First-principles data

Cu2In2SeSTe2 [C2]
functional: r²SCAN+D3(BJ)-ATM
volume of the unit cell: 417.5 Å³
number of formula units Z: 2

Ca1 Mg1 O6 Si2 [P-1]
functional: r²SCAN
volume of the unit cell: 361.8 Å³
number of formula units Z: 3

Hf1 S6 Se6 Th2 Zr3 [P-1]
functional: r²SCAN+rVV10
volume of the unit cell: 889.2 Å³
number of formula units Z: 2
volume per atom: 24.70 Å³

O2 Ti1 [Pmmn]
functional: MS1
volume of the unit cell: 71.45 Å³
number of atoms in the cell: 6
volume per atom: 11.91 Å³